Calculated properties

rhombohedral Ba2O6SbTa (space group R-3, No. 148)
functional: DFT-PBE
volume of the unit cell (hexagonal axes): 473.2 Å³
number of atoms in the cell: 30

triclinic Ac2CuO6Tc (space group P-1, No. 2)
functional: DFT-r2SCAN
cell volume V: 264.4 Å³
number of atoms in the cell: 20

trigonal CrO8RbS2 (space group P-3, No. 147)
functional: DFT-PBEsol
volume of the unit cell: 166.3 Å³
number of formula units Z: 1

orthorhombic Ag3Ba2Ga (space group Pmm2, No. 25)
functional: DFT-HSE06
cell volume (6 atoms): 181.1 Å³
volume per atom: 30.18 Å³

YAgSeTe (space group C2/m)
functional: DFT-PBEsol
conventional cell volume: 417.5 Å³
number of atoms in the cell: 16

orthorhombic LiSn (space group Cmcm, No. 63)
functional: rev-vdW-DF2
unit cell volume: 175.1 Å³
number of atoms in the cell: 8

orthorhombic CoPtRuTi (space group Pmmm, No. 47)
functional: MACE-MPA-0 (machine-learned potential)
volume of the unit cell: 55.40 Å³
number of formula units Z: 1

tetragonal InN6Sc5 (space group P4/mmm, No. 123)
functional: DFT-r2SCAN
unit-cell volume: 140.3 Å³
number of formula units Z: 1

monoclinic Au4Li3Mn2 (space group C2/m, No. 12)
functional: DFT-HSE06
unit cell volume (Z = 2): 296.4 Å³
volume per atom: 16.47 Å³

Sc2RuAl3 (space group P63/mmc)
functional: DFT-PBEsol
volume of the unit cell: 202.7 Å³
number of atoms in the cell: 12

orthorhombic Mg2PbTe4Zn (space group Pmm2, No. 25)
functional: DFT-r2SCAN
unit cell volume (8 atoms): 281.8 Å³

monoclinic La4NiTe (space group P2_1/m, No. 11)
functional: DFT-r2SCAN
unit cell volume: 378.2 Å³
number of formula units Z: 2

Ga2TeSe (space group R3m)
functional: PBE+D3(BJ)
volume of the unit cell (hexagonal axes): 325.5 Å³
number of atoms in the cell: 12

Ge9Sn (space group I-4)
functional: AM05
unit cell volume (20 atoms): 485.7 Å³

MnOBr (space group P21/m)
functional: r²SCAN+rVV10
cell volume V: 109.1 Å³
number of formula units Z: 2

tetragonal Ga5Sn3 (space group P4/mmm, No. 123)
functional: PET-OMAD-S (machine-learned potential)
cell volume: 169.0 Å³
number of atoms in the cell: 8
volume per atom: 21.12 Å³